First-principles data

Ca3(AsO4)2 (#12) was studied in r²SCAN (remark: has imaginary modes; without LO-TO splitting), where its top zone-centre optical mode equals 822 cm^-1. Within rev-vdW-DF2, Ba2Hg (#139) (remark: without LO-TO splitting) is found to have a top zone-centre optical mode of 87 cm^-1. Within r²SCAN+U+rVV10, CuMn3O8 (#166) (remark: has imaginary modes; without LO-TO splitting) is found to have a top zone-centre optical mode of 629 cm^-1. Within PET-OMAD-S (machine-learned potential), Sc3Ir2Ga (#123) (remark: without LO-TO splitting) is found to have a top zone-centre optical mode of 298 cm^-1. ordered Ga0.875Al0.125S (#156) (ε = +1% along [11-20], all other strain components zero) was studied in PET-MAD-S 1.6+D3(BJ) (machine-learned potential) (remark: without LO-TO splitting), where its top zone-centre optical mode equals 442 cm^-1. Within MACE-MPA-0 (machine-learned potential), Mn2N (#194) (under biaxial strain of +1.2% in the (0001) plane) (remark: without LO-TO splitting) is found to have a top zone-centre optical mode of 400 cm^-1. Within HSE06, SrRuIrGa2 (#119) (remark: without LO-TO splitting) is found to have a top zone-centre optical mode of 263 cm^-1. Within r²SCAN, NaScPb2O6 (R3) (remark: without LO-TO splitting) is found to have a top zone-centre optical mode of 588 cm^-1.